First-principles data

[r2SCAN meta-GGA] cubic MnAl₁₀(111) slab (Fd3̄m), terminated by 6 Al, with 3 Al beneath: workfunction = 4.1 eV
[r2SCAN meta-GGA] GeₓTi₁₋ₓO₂ (x = 0.881) (P4₂/mnm), random mixed crystal: average Ge–O nearest-neighbor distance = 1.89 Å, average Ti–O nearest-neighbor distance = 1.94 Å
[r2SCAN meta-GGA] Ti4Cu3Ni3 (Cmmm), 1 + 1 superlattice (remark: doubtful: it includes the strain energy of another functional's geometry): formation energy = -0.3 eV per atom
[r2SCAN+rVV10] orthorhombic Sc₅SbTe₄ (Immm): elastic stiffness C11 = 115 GPa, elastic stiffness C12 = 21.0 GPa, elastic stiffness C13 = 72.3 GPa, elastic stiffness C22 = 173 GPa, elastic stiffness C23 = 20.9 GPa, elastic stiffness C33 = 114 GPa
[r2SCAN meta-GGA] V2Rh3Pd (Cmmm): Drude plasma frequency = 4.38 eV, Fermi velocity vF (rms) = 3.87 ×10⁵ m/s, bulk resistivity × electron mean free path = 10.9 ×10⁻¹⁶ Ω m², smallest intraband plasma frequency = 3.81 eV, highest plasma frequency ωp in any direction = 4.99 eV, figure of merit ρλ along the optimal transport axis = 8.99 ×10⁻¹⁶ Ω m²
[r2SCAN meta-GGA] tetragonal VRh₂Ga (I4/mmm), neutral Ga_{V} center, 32-atom host supercell, chemical potentials taken from the elemental phases: formation energy = 0.0 eV
[r2SCAN meta-GGA] rhombohedral Hf₂V₃Mn (R3̄m): perceptual lightness L* = 83, CIELAB a* (+ red, − green) = 1, b* = 5, chroma in the CIE L*a*b* colour space = 5
[r2SCAN meta-GGA] cubic Dy₂Tc₂O₇ (Fd3̄m), temp. 300 K: cutoff frequency for 50% of the phonon heat transport in 100 nm grains = 65 cm^-1, cutoff frequency for 90% of the phonon heat transport in 100 nm grains = 240 cm^-1